{"formula": "Ba2ZrTiO6", "sg": "P4mm, No. 99", "xc": "rigid-ion Morse (force field)", "remark": "doubtful", "cell volume V (10 atoms) [Å³]": 137.7}
{"formula": "Ga5P2As2Sb", "sg": "Imm2, No. 44", "xc": "LDA", "unit cell volume [Å³]": 444.1, "number of formula units Z": 2}
{"formula": "GaAlP2", "sg": "P3m1", "xc": "PET-MAD-S 1.6 (machine-learned potential)", "unit cell volume [Å³]": 163.4, "number of atoms in the cell": 8}
{"formula": "Nb5Ir7", "sg": "Pmm2, No. 25", "xc": "r²SCAN", "conventional cell volume (12 atoms) [Å³]": 187.2, "volume per atom [Å³]": 15.60}
{"formula": "TiTa2V3C3", "sg": "P3m1", "xc": "r2SCAN+SOC", "cell volume V (Z = 1) [Å³]": 109.7, "volume per atom [Å³]": 12.19}
{"formula": "AlN", "xc": "AM05", "cell volume [Å³]": 41.83, "number of formula units Z": 2}
{"formula": "Mg7Zn2Te3O18", "sg": "C2/c, No. 15", "xc": "r²SCAN", "unit-cell volume (120 atoms) [Å³]": 1328}
{"formula": "Y2CdZrO6", "sg": "P21/c, No. 14", "xc": "PBE", "volume of the unit cell [Å³]": 282.9, "number of atoms in the cell": 20}